cubic double perovskite Ba₂ScTaO₆, point defect Zr_Sc, growth conditions most conducive to defect formation by r2SCAN with HSE06 band edges (remark: further charges may be stable) → energy of formation for net charge +1 with the electron chemical potential at the VBM -4.24 eV, energy of formation for net charge 0 with the electron chemical potential at the VBM 0.41 eV
BaAgAuSnSe₄ [#5] by r2SCAN+rVV10 and r2SCAN → single-crystal elastic constant C44 11.9 GPa, single-crystal elastic constant C55 12.8 GPa, single-crystal elastic constant C66 11.2 GPa, single-crystal elastic constant C15 -12.9 GPa, single-crystal elastic constant C25 0.5 GPa, single-crystal elastic constant C35 -7.6 GPa
LuCu₆O₈ [#225] by r2SCAN meta-GGA → magnetization M 0.06 Bohr magnetons per atom
Cu₃PSe₄ [#121], (001) facet, half a layer of Cu termination above 2 Se, from the bulk band edges by HSE06 hybrid DFT → surface ionization energy 5.00 eV
AgNiSb₂ [#164] by SevenNet-0 (machine-learned potential) → VRH shear modulus G 19.27 GPa, VRH-averaged elastic modulus E 53.74 GPa, C11 117.7 GPa, C12 76.56 GPa, C13 67.15 GPa, C33 109.3 GPa
Sr₄GeTe₅ [#79] by r2SCAN and r2SCAN+rVV10 (remark: signs depend on the cell's orientation) → electro-optic tensor element r51 -11.4 pm/V, electro-optic tensor element r33 -6.22 pm/V, electro-optic tensor element r13 -1.44 pm/V, electro-optic tensor element r41 1.13 pm/V
W₄Mo₃ [#139] by r2SCAN meta-GGA → intraband plasma frequency 7.26 eV, root mean square (RMS) electron velocity on the Fermi surface 8.57 ×10⁵ m/s, figure of merit ρ_0λ 8.70 ×10⁻¹⁶ Ω m², minimum unscreened plasma frequency 7.19 eV, maximum plasma energy ħω_p 7.38 eV, ρ_0λ along the best axis 8.25 ×10⁻¹⁶ Ω m²
Ca₂MnVO₆ [#11], (12-1) facet, 2 O termination above O by r2SCAN+U → outward shift δz of outer O atoms with respect to mid-slab -0.24 angstrom